Computed values

crystal	symmetry	functional	result
K₂Co₃S₄	Fmmm	DFT (r2SCAN)	average QTAIM atomic volume of K 20.8 Å³; average QTAIM atomic volume of Co 13.4 Å³; average QTAIM atomic volume of S 25.7 Å³
Sr₂PdBi₂	C2/m	r2SCAN+rVV10	average QTAIM atomic volume of Sr 21.2 Å³; average QTAIM atomic volume of Pd 27.2 Å³; average QTAIM atomic volume of Bi 40.9 Å³
Ta₃VS₆	P6₃22	DFT (r2SCAN)	average QTAIM atomic volume of Ta 13.2 Å³; average QTAIM atomic volume of V 10.0 Å³; average QTAIM atomic volume of S 21.1 Å³
MnSn₂	Fddd	DFT (r2SCAN)	average QTAIM atomic volume of Mn 13.9 Å³; average QTAIM atomic volume of Sn 24.4 Å³
NbWMo6	P4/mmm	DFT (r2SCAN)	average QTAIM atomic volume of Nb 14.2 Å³; average QTAIM atomic volume of W 17.1 Å³; average QTAIM atomic volume of Mo 16.0 Å³
C₁₄H₁₈Br₂N₂Pd	P1̄	r2SCAN+rVV10	average QTAIM atomic volume of N 11.4 Å³; average QTAIM atomic volume of H 6.4 Å³; average QTAIM atomic volume of Pd 16.8 Å³; average QTAIM atomic volume of C 9.6 Å³; average QTAIM atomic volume of Br 39.0 Å³
KTlZrBr₆	P3̄1c	r2SCAN+rVV10	average QTAIM atomic volume of K 22.4 Å³; average QTAIM atomic volume of Tl 33.5 Å³; average QTAIM atomic volume of Zr 12.7 Å³; average QTAIM atomic volume of Br 41.0 Å³
NaLi2TlCl6	R3	DFT (r2SCAN)	average QTAIM atomic volume of Na 9.2 Å³; average QTAIM atomic volume of Li 3.8 Å³; average QTAIM atomic volume of Tl 17.9 Å³; average QTAIM atomic volume of Cl 31.7 Å³
RhPd5Sn2	Pbam	DFT (r2SCAN)	average QTAIM atomic volume of Rh 16.3 Å³; average QTAIM atomic volume of Pd 16.0 Å³; average QTAIM atomic volume of Sn 15.3 Å³
SbSeBr	Pnma	r2SCAN+rVV10	average QTAIM atomic volume of Sb 23.8 Å³; average QTAIM atomic volume of Se 30.8 Å³; average QTAIM atomic volume of Br 33.3 Å³
LiRhIn₂	Fm3̄m	DFT (r2SCAN)	average QTAIM atomic volume of Li 3.4 Å³; average QTAIM atomic volume of Rh 22.4 Å³; average QTAIM atomic volume of In 20.8 Å³
YCoAl	Pnma	DFT (r2SCAN)	average QTAIM atomic volume of Y 16.1 Å³; average QTAIM atomic volume of Co 24.2 Å³; average QTAIM atomic volume of Al 14.8 Å³
YCo₆Sn₆	Immm	DFT (r2SCAN)	average QTAIM atomic volume of Y 15.1 Å³; average QTAIM atomic volume of Co 13.5 Å³; average QTAIM atomic volume of Sn 20.3 Å³
Y₂Pd₆Si	R3̄m	DFT (r2SCAN)	average QTAIM atomic volume of Y 14.5 Å³; average QTAIM atomic volume of Pd 19.6 Å³; average QTAIM atomic volume of Si 10.6 Å³
Heusler Au₂ZrIn	-	DFT (r2SCAN)	average QTAIM atomic volume of Au 23.1 Å³; average QTAIM atomic volume of Zr 14.0 Å³; average QTAIM atomic volume of In 17.4 Å³
AlTi₃N₄	Pm3̄m	DFT (r2SCAN)	average QTAIM atomic volume of Al 3.6 Å³; average QTAIM atomic volume of Ti 7.5 Å³; average QTAIM atomic volume of N 12.0 Å³
Bi2CuTaO6	P21/c	DFT (r2SCAN)	average QTAIM atomic volume of Bi 18.1 Å³; average QTAIM atomic volume of Cu 13.8 Å³; average QTAIM atomic volume of Ta 9.1 Å³; average QTAIM atomic volume of O 13.4 Å³
Sr₂NiGe₃	Fmmm	DFT (r2SCAN)	average QTAIM atomic volume of Sr 19.7 Å³; average QTAIM atomic volume of Ni 20.5 Å³; average QTAIM atomic volume of Ge 27.1 Å³
NaLiPu₂Br₈	P2/m	r2SCAN+U	average QTAIM atomic volume of Na 10.0 Å³; average QTAIM atomic volume of Li 4.3 Å³; average QTAIM atomic volume of Pu 21.7 Å³; average QTAIM atomic volume of Br 41.8 Å³
HfFe₄B₂	P4₂/mnm	DFT (r2SCAN)	average QTAIM atomic volume of Hf 12.4 Å³; average QTAIM atomic volume of Fe 10.8 Å³; average QTAIM atomic volume of B 10.0 Å³
Ba₃RhIn	C2/m	DFT (r2SCAN)	average QTAIM atomic volume of Ba 34.4 Å³; average QTAIM atomic volume of Rh 37.6 Å³; average QTAIM atomic volume of In 56.1 Å³
La₂Ni₂GeP	P6̄m2	DFT (r2SCAN)	average QTAIM atomic volume of La 21.5 Å³; average QTAIM atomic volume of Ni 16.6 Å³; average QTAIM atomic volume of Ge 22.6 Å³; average QTAIM atomic volume of P 22.3 Å³
BiCrNbO₆	Cmm2	r2SCAN+U	average QTAIM atomic volume of Bi 14.6 Å³; average QTAIM atomic volume of Cr 7.9 Å³; average QTAIM atomic volume of Nb 9.2 Å³; average QTAIM atomic volume of O 13.0 Å³
Rb₄CaZn₃F₁₂	Im3̄m	DFT (r2SCAN)	average QTAIM atomic volume of Rb 22.6 Å³; average QTAIM atomic volume of Ca 10.9 Å³; average QTAIM atomic volume of Zn 8.6 Å³; average QTAIM atomic volume of F 13.9 Å³
SrZn3Ti4O12	Im-3	DFT (r2SCAN)	average QTAIM atomic volume of Sr 13.9 Å³; average QTAIM atomic volume of Zn 9.5 Å³; average QTAIM atomic volume of Ti 6.8 Å³; average QTAIM atomic volume of O 11.6 Å³
SrCuZn₂	R3m	DFT (r2SCAN)	average QTAIM atomic volume of Sr 22.3 Å³; average QTAIM atomic volume of Cu 20.8 Å³; average QTAIM atomic volume of Zn 21.7 Å³
Li₃Sc₃TiTe₈	R3̄m	r2SCAN+rVV10	average QTAIM atomic volume of Li 4.0 Å³; average QTAIM atomic volume of Sc 11.7 Å³; average QTAIM atomic volume of Ti 11.4 Å³; average QTAIM atomic volume of Te 42.8 Å³
Nb6MoRu3	P21/m	DFT (r2SCAN)	average QTAIM atomic volume of Nb 14.6 Å³; average QTAIM atomic volume of Mo 17.9 Å³; average QTAIM atomic volume of Ru 19.2 Å³
Cu₂MoBr₆	C2/m	r2SCAN+U+rVV10	average QTAIM atomic volume of Cu 13.1 Å³; average QTAIM atomic volume of Mo 15.2 Å³; average QTAIM atomic volume of Br 32.3 Å³
K3AgNp2Se6	C2/m	r2SCAN+rVV10	average QTAIM atomic volume of K 21.3 Å³; average QTAIM atomic volume of Ag 21.6 Å³; average QTAIM atomic volume of Np 20.4 Å³; average QTAIM atomic volume of Se 36.1 Å³
AgAu₆Bi	P4/mmm	DFT (r2SCAN)	average QTAIM atomic volume of Ag 15.4 Å³; average QTAIM atomic volume of Au 19.4 Å³; average QTAIM atomic volume of Bi 20.1 Å³
Cs₂RuCl₄F₂	I4/mmm	r2SCAN+rVV10	average QTAIM atomic volume of Cs 36.4 Å³; average QTAIM atomic volume of Ru 11.7 Å³; average QTAIM atomic volume of Cl 30.0 Å³; average QTAIM atomic volume of F 17.6 Å³